BiTiOsO6 (P21) by HSE06 -> net moment per formula unit 0.00 μB
tetragonal Gd2Mo3O12 (gadolinium molybdate) (No. 113) by r²SCAN -> net moment per formula unit 0.00 μB
tetragonal VGeO4 (No. 109) by MGGAC (remark: other calculations of this phase find no net moment) -> net moment per formula unit 1.00 μB
Nd2Bi2Ti3O12 (Aea2) by HSE06 (remark: 4f moments left out) -> net moment per formula unit 0.00 μB
tetragonal Ag2AcBS4 (No. 121) by r²SCAN -> net moment per formula unit 0.00 μB
cubic Li2RuSi (No. 216) by r²SCAN -> net moment per formula unit 0.00 μB
ilmenite-type MgMnO3 by r2SCAN+U -> net moment per formula unit 3.0 μB
orthorhombic KNiAs (No. 62) by r²SCAN -> net moment per formula unit 0.4 μB
monoclinic La2FeAl (No. 8) by r²SCAN -> net moment per formula unit 1.3 μB
hexagonal LiPd2Ga (No. 194) by r²SCAN -> net moment per formula unit 0.00 μB
VGaF3 (Pm-3m) by PBEsol -> net moment per formula unit 0.00 μB
cubic Ta2Co6B (No. 225) by r²SCAN (remark: the magnetic order is undecided) -> net moment per formula unit 0.00 μB
SiO2 (Fd-3m) by HSE06 -> net moment per formula unit 0.00 μB
rhombohedral CsPuTe2 (No. 166) by r2SCAN+rVV10 -> net moment per formula unit 5.0 μB
orthorhombic Cu2SiTeSe2 (No. 44) by r²SCAN -> net moment per formula unit 0.00 μB
rhombohedral Cu2Mg3S4 (No. 166) by r²SCAN -> net moment per formula unit 0.00 μB
trigonal MoSiP2S (No. 156) by r2SCAN+rVV10 -> net moment per formula unit 0.00 μB
triclinic CsSb3O4Cl2 (No. 1) by r2SCANh -> net moment per formula unit 0.00 μB
Rb3La4BiTiTa4O21 (P21/m) by PBEsol -> net moment per formula unit 0.00 μB
orthorhombic CaAgVO4 (No. 62) by r2SCAN+U -> net moment per formula unit 0.00 μB
orthorhombic TcSb (No. 62) by r²SCAN -> net moment per formula unit 0.00 μB
cubic NiB32As32 (No. 215) by r2SCANh -> net moment per formula unit 0.00 μB
YHfTaO6 (P312) by r2SCANh -> net moment per formula unit 0.00 μB
SiTeS (C2/m) by r²SCAN -> net moment per formula unit 0.00 μB
scheelite-type praseodymium orthoarsenate by r²SCAN (remark: 4f moments left out) -> net moment per formula unit 0.00 μB
Mg2NbIr3Sb3 (Imm2) by r²SCAN -> net moment per formula unit 0.00 μB
hexagonal Ca5V3O13 (No. 176) by r²SCAN -> net moment per formula unit 0.00 μB
monoclinic VNi2Sn2 (No. 14) by r²SCAN -> net moment per formula unit 0.00 μB
orthorhombic K2SiN2 (No. 72) by r²SCAN -> net moment per formula unit 0.00 μB
trigonal CoAgCu (No. 156) by PBEsol -> net moment per formula unit 0.00 μB
tetragonal perovskite monostrontium ruthenate (No. 140) by HSE06 -> net moment per formula unit 2.0 μB
rhombohedral Ca2EuTaO6 (No. 148) by r²SCAN -> net moment per formula unit 6.0 μB